Simulation summary

[PBEsol] TiAlSe (P4/nmm): atomic volume = 17.0 Å^3/atom
[HSE06 + spin-orbit coupling] Rb2Te5 (C2/m): relaxation-time-normalized electrical conductivity of the undoped crystal along its most conductive axis at 600 K = 0.011 ×10¹⁸ per Ω m s, relaxation-time-normalized electrical conductivity of the undoped crystal along its most conductive axis at 900 K = 0.27 ×10¹⁸ per Ω m s, undoped σ/τ along the second-best conducting axis at 600 K = 0.0038 ×10¹⁸ per Ω m s, undoped σ/τ along the second-best conducting axis at 900 K = 0.071 ×10¹⁸ per Ω m s, undoped σ/τ along the least conducting axis at 600 K = 0.0016 ×10¹⁸ per Ω m s, undoped σ/τ along the least conducting axis at 900 K = 0.034 ×10¹⁸ per Ω m s
[BEEF-vdW] PtPd2Zn6 (C2/m), under biaxial strain of -0.75% in the (001) plane: density of states within about 0.2 eV of the Fermi energy = 0.258 states/eV per atom
[DD-r2SCANH with spin-orbit coupling] Rb2Cu2ZrS4 (P42/mcm): theoretical band gap = 3.75 eV
[r2SCAN+U shifted to the HSE06 gap] Mn3(P2O7)2 (P-1): theoretical optical absorption onset relative to Eg = 0.19 eV, lowest photon energy with direct absorption coefficient α_dir ≥ 10 μm⁻¹ = 0.67 eV, direct absorption coefficient at 589 nm = 3.5 per μm, ideal PCE at 0.5 μm absorber thickness (direct transitions only) = 11.2 %
[r2SCAN] fcc Pb: bulk modulus = 44 GPa [measured: bulk modulus 43.4 GPa (single crystal, from single-crystal elastic constants)]
[r2SCAN+rVV10] YMg3AsP2 (P63/mmc): atomic volume = 23.6 Å^3/atom
[r2SCAN+rVV10] K3Tl3CaI8 (R-3m): atomic volume = 44.7 Å^3/atom
[r2SCAN] PtGaGe (F-43m): average interband ε2 from 800 to 2500 nm = 18.6, mean absorption cross section per unit volume of a small sphere in water at wavelengths from 700 to 1350 nm = 5.6 μm² per μm³, mean absorption cross section per unit volume of a small sphere in water at wavelengths from 400 to 700 nm = 17.7 μm² per μm³
[r2SCAN+rVV10] PbZrO3 (R-3): electron occupation of the 6s subshell per lead atom = 1.8, Pb 6s-band center vs. VBM (occupied states) = -5.79 eV, electron occupation of the 6p subshell per lead atom = 1.0, Pb 6p-band center vs. VBM (occupied states) = -3.12 eV, electron occupation of the 4d subshell per zirconium atom = 1.8, Zr 4d-band center vs. VBM (occupied states) = -3.43 eV
[PET-OMAD-S (machine-learned potential)] ZrNbRe2 (P4/mmm), +3.38% shear strain between [100] and [001]: min. optical phonon freq. at Γ (imag. as negative) = 121.7 cm-1
[r2SCAN] Rh5Sn3 (Pbam): electron occupation of the 4d subshell per rhodium atom = 8.4, rhodium 4d band centre (filled states only, Fermi level at zero) = -2.40 eV, electron occupation of the 5s subshell per tin atom = 1.3, tin 5s band centre (filled states only, Fermi level at zero) = -8.40 eV, electron occupation of the 5p subshell per tin atom = 2.5, tin 5p band centre (filled states only, Fermi level at zero) = -4.20 eV
[r2SCAN+rVV10 with HSE06 band edges] Cs2LiScCl6 (R-3m), Zr dopant on a Sc site (Zr_Sc), Wyckoff site 3b, x = 0, y = 0, z = 0.5 (remark: further charges may be stable): 300 K emission peak width (FWHM) for capture of a VBM hole by the 0 charge state = 0.49 eV
[HSE12s] Sc2Ti2BiSb (I4mm), neutral Sb vacancy defect (Vac_Sb), calculated in a cell of 30 atoms: density of states within about 0.4 eV of the Fermi energy = 0.897 states/eV per atom
[r2SCAN+U] YMg30VO32 (P4/mmm): atomic volume = 9.7 Å^3/atom
[r2SCAN] Ba2Ca3O(O2)4 (C2): bulk modulus = 82 GPa